Simulation summary

According to HSE06 hybrid DFT, LiBaPb3B3N6 (R-3m) has a conventional cell volume (hexagonal axes) of 650.3 Å³ and a number of formula units Z of 3.
At the DFT (PBE) level, SrGaGeH (P3m1) shows a conventional cell volume of 80.14 Å³ and a number of formula units Z of 1.